rev-vdW-DF2 gives La3LuSe6 [Pnnm] a conventional cell volume of 1076 Å³ and a number of formula units Z of 4. r2SCAN meta-GGA predicts that HfPdCu [P4/mmm] has a conventional cell volume of 95.26 Å³ and a number of atoms in the cell of 6. r2SCAN meta-GGA gives VAgCd2 [P4/mmm] a conventional cell volume (Z = 1) of 74.92 Å³. r2SCAN meta-GGA predicts that Li5PtN2 [P2/m] has a conventional cell volume (8 atoms) of 89.28 Å³ and a volume per atom of 11.16 Å³.